Calculated properties

We ran LDA on YBiSe3 (Pnma, no. 62) and found that its total magnetization is 0.00 μB per formula unit.

When Cu2Ni3O2(TeO3)2 (R-3m, no. 166) is calculated with r2SCAN+U, the total magnetization is 0.00 μB per formula unit.

When RbAgCrF6 (Imma, no. 74) is calculated with r2SCAN (remark: another spin order may be lower), the total magnetization is 2.75 μB per formula unit.

When AgCrO2 (Cmcm, no. 63) is calculated with HSE06, the total magnetization is 0.00 μB per formula unit.

We ran PBEsol on EuAgTeF (P4/nmm, no. 129) (remark: another spin order may be lower) and found that its total magnetization is 7.0 μB per formula unit.

When Li2ZnUO4 (Cm, no. 8) is calculated with r2SCAN+U, the total magnetization is 0.00 μB per formula unit.

We ran r2SCAN on RuAg (Cmmm) (remark: doubtful; another spin order may be lower) and found that its total magnetization is 1.35 μB per formula unit.

We ran r2SCAN+rVV10 on RbPt2Se3 (R-3m, no. 166) and found that its total magnetization is 0.00 μB per formula unit.